{"compound": "orthorhombic tantalum tungsten vanadium carbide (Ta2WVC4)", "space_group": "Amm2, No. 38", "method": "r2SCAN", "unit-cell volume (16 atoms) [Å³]": 171.6}
{"compound": "tetragonal HgAgAsO4", "space_group": "I-4, No. 82", "method": "MACE-MPA-0 (machine-learned potential)", "unit-cell volume [Å³]": 247.6, "number of formula units Z": 2}
{"compound": "tetragonal intermetallic TaCrW", "space_group": "P-4m2, No. 115", "method": "PET-OMat-S (machine-learned potential)", "unit-cell volume (12 atoms) [Å³]": 189.0, "volume per atom [Å³]": 15.75}
{"compound": "orthorhombic tin palladium sulfide (SnPdS2)", "space_group": "Imma, No. 74", "method": "r2SCAN", "unit-cell volume [Å³]": 350.3, "number of formula units Z": 4}